First-principles data

| formula | functional | result |
|---|---|---|
| P63mc GaN(11-20) on C2/c BiO2(100) | r²SCAN+rVV10 with HSE06 band edges | valence band offset (GaN relative to BiO$_{2}$) 1.29 eV; conduction band offset (GaN relative to BiO$_{2}$) 2.18 eV |
| F$\bar{4}$3m ZnSe (110) grown on P4mm PbTiO$_{3}$ (100) | r²SCAN+rVV10 with HSE06 band edges | valence band offset (ZnSe relative to PbTiO$_{3}$) 0.467 eV; conduction band offset (ZnSe relative to PbTiO$_{3}$) -0.0485 eV |
| Cm AlGa3N4(010) [wurtzite (11-20)] on P63mc ZnO(11-20) | r²SCAN+rVV10 with HSE06 band edges | valence band offset (AlGa$_{3}$N$_{4}$ relative to ZnO) 0.584 eV; conduction band offset (AlGa$_{3}$N$_{4}$ relative to ZnO) 1.79 eV |
| P4$_{2}$/mnm GeO$_{2}$ (110) grown on Cmc2$_{1}$ Ag$_{2}$GeS$_{3}$ (010) | r²SCAN+rVV10 with HSE06 band edges | valence band offset (GeO$_{2}$ relative to Ag$_{2}$GeS$_{3}$) -2.35 eV; conduction band offset (GeO$_{2}$ relative to Ag$_{2}$GeS$_{3}$) -0.22 eV |